DFT results

AuBaLaTe3 (Cmcm), (001) facet, terminated by half a plane of BaAuTe, with Te beneath, from the bulk band edges by r²SCAN+rVV10 -> conduction band minimum below the vacuum level 3.6 eV
Bi3SbSe6 (P21/m), mobile holes (h⁺) by HSE06 with spin–orbit coupling -> maximum PF/τ at 300 K 9.3 ×10¹⁰ W/(m K² s), maximum PF/τ at 600 K 14 ×10¹⁰ W/(m K² s), maximum PF/τ at 900 K 19 ×10¹⁰ W/(m K² s)
LiNpS2 (I41/amd) by DFT (r2SCAN) -> formation energy per atom -1.9 eV per atom
GeNiZn (F-43m) by DFT (r2SCAN) -> wavelength of the dip in reflectivity 480 nm, reflectance at the local minimum of the reflection spectrum 42 %
AgCl3Mn (R-3) by r²SCAN+U -> nearest-neighbour bond length d(Mn–Cl) 2.53 Å, nearest-neighbour bond length d(Ag–Cl) 2.64 Å
Bi4Sb2SeTe8 (P3m1), neutral bismuth antisite on the antimony site (site 2 of 2), 45-atom cell, from the pure elements by rVV10 -> ΔE_f -0.3 eV
Al2Cu3Zn2 (R-3m) by DFT (r2SCAN) -> volume-normalised absorption cross-section of a small spherical particle in water over 400–700 nm 19 μm²/μm³, volume-normalised absorption cross-section of a small spherical particle in water over 700–1350 nm 2.4 μm²/μm³
MgSr5 (C2/m) by DFT (r2SCAN) -> B_0 13 GPa
GaSb (gallium antimonide) by HSE06 with spin–orbit coupling -> ratio of electrical conductivity to relaxation time at 600 K without doping 0.0047 ×10¹⁸ per Ω m s, ratio of electrical conductivity to relaxation time at 900 K without doping 0.093 ×10¹⁸ per Ω m s
PrDyCrN4 (P21/m) by DFT (r2SCAN) -> volume per atom 14 Å3/atom
Mn2Ga5 (P4/mbm) by DFT (r2SCAN) -> Δa/a_0 in percent at a ΔV/V_0 of 1% 0.34, percent change in lattice parameter c per 1% change in volume 0.33
N2SnSr (R-3m), (10-14) facet by DFT (r2SCAN) -> valence band maximum below the vacuum level 3.5 eV
Ag2RhSr3 (Pnma) by DFT (r2SCAN) -> volume per atom 30 Å3/atom
Sr3BiRhO6 (R-3c) by hybrid DFT (HSE06) -> optical dielectric constant 4.80, real part of the refractive index 2.19, optical birefringence 0.367, reflectance in the transparent region below the gap 0.139, electronic polarisability 21.5 Å³ per formula unit
SiAlON glass (23.8 at.% Si, 15.2 at.% Al, 42.1 at.% O and 18.9 at.% N) by r²SCAN with HSE06's shift (remark: a learned potential made the glass) -> theoretical Tauc gap 5.358 eV, index of refraction (n) for 633 nm light 1.722
Pd2Y3Zn (P-3m1), neutral missing yttrium atom (next to 7 Pd, 6 Y and 1 Zn), 36-atom cell by optB88-vdW -> density of states N(E) averaged over approximately E_F ± 0.4 eV 0.701 states/eV per atom
K4MnCl6 (Im-3m) by r²SCAN+U+rVV10 -> energy above the hull (EAH) 65 meV atom⁻¹, density ρ 2.07 g/cm³; vs lab value: K4MnCl6 (K4CdCl6 type, R-3c): density = 2.31 g/cm³ (293 K, flotation)
BaCu2O4 (I41/a) by DFT (r2SCAN) -> nearest-neighbour bond length d(Cu–O) 1.83 Å, nearest-neighbour bond length d(Ba–O) 2.69 Å
LaNiRhSi2 (I-4m2) by DFT (r2SCAN) -> interband part of Im ε(ω) at a photon energy of 3 eV 10, interband part of Im ε(ω) at a photon energy of 5 eV 8.5
Cd5HgS4Te2 (P3m1) by PET-OMat-S (machine-learned potential) (remark: without LO-TO splitting) -> highest-frequency Γ mode without LO–TO splitting 273 cm^-1
Ga3IrRh2 (P4/mmm) by DFT (r2SCAN) -> shear modulus of elasticity 74.6 GPa, modulus of elasticity in tension 201 GPa, ν 0.35, density ρ 12.3 g/cm³, B 222 GPa, universal anisotropy 0.02
Cr3Ga (Pm-3n) by DFT (r2SCAN) -> average Cr vibrational frequency ω_av 188 cm^-1, average Ga vibrational frequency ω_av 174 cm^-1
CsAg3S2 (C2/m) by HSE06 with spin–orbit coupling -> S (undoped, 900 K) -394 μV/K
AlAu2Mg3Y3 (P-62m) by DFT (r2SCAN) -> shear modulus of elasticity 24.8 GPa, modulus of elasticity in tension 66.7 GPa, ν 0.34, density ρ 6.09 g/cm³, B 70.7 GPa, universal anisotropy 5.1
AgBHg2SSe3 (Pmn21) by hybrid DFT (HSE06) -> formation energy per atom -0.3 eV per atom
BaVN2 (Cmce) by DFT (r2SCAN) -> effective mass of holes in the b direction 1.5 m_0, m_h* along a 1.7 m_0, hole mass parallel to the c-axis 2.3 m_0
InLaMgZn2 (I-4m2) by DFT (PBEsol) -> B_0 65 GPa
AuF2Li (R-3m) by r²SCAN with spin–orbit coupling -> valence-band spin splitting Δ_v 0.00 meV, valence-band linear Rashba/Dresselhaus spin-splitting coefficient 0.00 eV Å, conduction-electron spin splitting 0.00 meV, conduction-band spin-splitting coefficient α 0.00 eV Å
AuClO3Se (P-1), interstitial hydrogen atom, in equilibrium with the phases into which the crystal would decompose by r²SCAN+rVV10 with HSE06 band edges -> formation energy ΔE_f with the Fermi level at the center of the bandgap 0.41 eV
LaMg4Rh (Pmma) by DFT (r2SCAN) -> volume per atom 23 Å3/atom
Ba2LaTaSe6 (R-3) by r²SCAN+D3(BJ)-ATM -> lowest zone-centre optic mode frequency (negative when imaginary) 32.33 cm^-1
BiO8SbSc2 (Cmmm) by DFT (r2SCAN) -> optical dielectric constant 4.78, ionic dielectric constant 10.5, real part of the refractive index 2.19, optical birefringence 0.214, reflectance in the transparent region below the gap 0.139, electronic polarisability 19.7 Å³ per formula unit